Computed values

SbGaO3 (space group Pnma, no. 62) | DFT-HSE06 | onset of strong absorption (10 per μm) 3.787 eV | reflectance at 589 nm 17.90 % | refractive index at 589 nm 2.467 | extinction coefficient at 589 nm 0.000 | refractive index at 193 nm 2.941 | extinction coefficient at 193 nm 1.327
cubic nitrogen(IV) oxide | r²SCAN+D3(BJ) | onset of strong absorption (10 per μm) 4.211 eV | reflectance at 589 nm 10.63 % | refractive index at 589 nm 1.968 | extinction coefficient at 589 nm 0.000 | refractive index at 193 nm 1.737 | extinction coefficient at 193 nm 1.799
AlGaS2Te (space group Pmm2, no. 25), 2 + 2 superlattice | DFT-r2SCAN | onset of strong absorption (10 per μm) 3.044 eV | reflectance at 589 nm 20.63 % | refractive index at 589 nm 2.664 | extinction coefficient at 589 nm 0.000 | refractive index at 193 nm 2.229 | extinction coefficient at 193 nm 2.003
CdAs2 (cadmium diarsenide) (space group I4122, no. 98), -1% biaxial strain in the (110) plane | mBEEF | onset of strong absorption (10 per μm) 1.835 eV | reflectance at 589 nm 42.29 % | refractive index at 589 nm 4.556 | extinction coefficient at 589 nm 0.843 | refractive index at 193 nm 1.326 | extinction coefficient at 193 nm 2.248